Simulation summary

Crystal & Space group & Theory & Remark & Result \\
\hline
ZnCaO$_2$ & R$\bar{3}$m & rigid-ion Morse (force field) & doubtful: it relaxed to a cell whose proportions differ from the given one's by over 8% & volume of the conventional unit cell (hexagonal axes) 199.5 Å³; number of formula units Z 3 \\
ZnBeC & F$\bar{4}$3m & r2SCAN meta-GGA & - & volume of the conventional unit cell (Z = 4) 110.6 Å³; volume per atom 9.220 Å³ \\
TiSi & P63/mmc & vdW-DF-C09 & - & volume of the conventional unit cell (Z = 2) 59.15 Å³ \\
Al$_4$AgPtY$_2$ & Amm2 & r2SCAN meta-GGA & - & volume of the conventional unit cell (16 atoms) 306.6 Å³; volume per atom 19.16 Å³ \\
UFe6Ge6 & P6/mmm & r2SCAN meta-GGA & doubtful & volume of the conventional unit cell (Z = 1) 187.5 Å³; volume per atom 14.42 Å³ \\
rhombohedral SrCa(CO₃)₂ & R3̄ & r2SCAN meta-GGA & - & volume of the conventional unit cell (hexagonal axes, 30 atoms) 397.8 Å³ \\
SrCdSb2 & P4/nmm & HSE06 hybrid DFT & - & volume of the conventional unit cell 238.8 Å³; number of formula units Z 2 \\
alpha-ThSi2-type lanthanum disilicide & I4$_1$/amd & rVV10 & - & volume of the conventional unit cell 267.0 Å³; number of formula units Z 4 \\
Ni$_2$Pt$_3$Co$_3$ & Fmmm & N12 & - & volume of the conventional unit cell 397.3 Å³; number of formula units Z 4; volume per atom 12.42 Å³ \\
WNa$_3$KO$_5$ & C2/m & r2SCAN meta-GGA & - & volume of the conventional unit cell (Z = 4) 584.8 Å³ \\
pyrite-type MnTe2 & Pa-3 & SCAN+rVV10 & - & volume of the conventional unit cell 331.5 Å³; number of formula units Z 4; volume per atom 27.63 Å³ \\
HgCsI$_3$ & Pnma & r2SCAN+rVV10 & - & volume of the conventional unit cell (Z = 4) 855.2 Å³; volume per atom 42.76 Å³ \\
In$_2$Ni$_4$Ti$_3$ZrSb$_2$ & C2 & PET-OMat-S (machine-learned potential) & - & volume of the conventional unit cell 431.9 Å³; number of formula units Z 2; volume per atom 17.99 Å³ \\
ScTi5 & P-62m & PET-OMAD-S (machine-learned potential) & - & volume of the conventional unit cell (Z = 1) 106.1 Å³ \\
PtHo & Pnma & r2SCAN meta-GGA & - & volume of the conventional unit cell 171.7 Å³; number of atoms in the cell 8; volume per atom 21.46 Å³ \\
In$_4$Ba$_5$Te$_4$S$_7$ & Imm2 & rev-vdW-DF2 & - & volume of the conventional unit cell (40 atoms) 1262 Å³ \\
CaSr$_3$Cl$_4$Br$_4$ & Cm & DFT (PBEsol) & - & volume of the conventional unit cell 734.5 Å³; number of formula units Z 2; volume per atom 30.61 Å³ \\
RuTi$_2$Ta & P4/mmm & r2SCAN+rVV10 & - & volume of the conventional unit cell (4 atoms) 63.48 Å³ \\
KInS2 & C2/c & revTPSS & - & volume of the conventional unit cell (Z = 16) 1840 Å³ \\
ZnCdTe$_2$ & P$\bar{4}$m2 & r2SCAN meta-GGA & - & volume of the conventional unit cell 126.3 Å³; number of atoms in the cell 4; volume per atom 31.56 Å³ \\
SnPbTe$_2$ & R3m & DFT (PBEsol) & - & volume of the conventional unit cell (hexagonal axes) 395.4 Å³; number of formula units Z 3; volume per atom 32.95 Å³ \\
SnOHCl & Pmm2 & DFT (PBE) & - & volume of the conventional unit cell (Z = 1) 72.79 Å³; volume per atom 18.20 Å³ \\
SrTa2Ru3 & P4/mmm & r2SCAN meta-GGA & - & volume of the conventional unit cell (6 atoms) 108.8 Å³; volume per atom 18.13 Å³ \\
AgAuPdCa & I$\bar{4}$m2 & DFT (PBEsol) & - & volume of the conventional unit cell 144.7 Å³; number of atoms in the cell 8 \\